CsNaZnI4 (P21/m) / r²SCAN+rVV10 / cesium 5p occupation number per atom: 6.0 / band center ε_5p − E_VBM of occupied Cs states: -7.56 eV / zinc 3d occupation number per atom: 10 / band center ε_3d − E_VBM of occupied Zn states: -6.10 eV / iodine 5p occupation number per atom: 5.6 / band center ε_5p − E_VBM of occupied I states: -1.31 eV
Mn3Pt (P-4m2) / r²SCAN / bulk modulus B0: 122 GPa; vs measured: Mn3Pt (Pm-3m): bulk modulus = 111 GPa
CaGeIrO₆ (P3̄1c) / r²SCAN / largest on-site spin moment (sphere-integrated): 1.07 μB
Ti4Ga2AlGe5 (C2), Zr substituting for Ti (12-fold site), 1 in 16 / SevenNet-l3i5 (machine-learned potential) / ΔE_sub: -0.36 eV
IrF3 (R-3c), V on Ir's site / r²SCAN with HSE06 band edges (remark: further charges may be stable) / (0/-1) CTL above the VBM: 2.47 eV
CaIrGaAl (C2/m) / r²SCAN / aluminum 3p occupation number per atom: 2.3 / occupied Al 3p band center relative to the Fermi level: -3.13 eV
NaFe3O5 (Pnnm) / r²SCAN+U / average Bader charge of Na: 0.88 e / average Bader charge of Fe: 1.87 e / average Bader charge of O: -1.30 e
InAl3S4 (P63mc), +3% biaxial strain in the (0001) plane / HSE06+D3 / relative change in the (0001) interplanar spacing: -1.494 %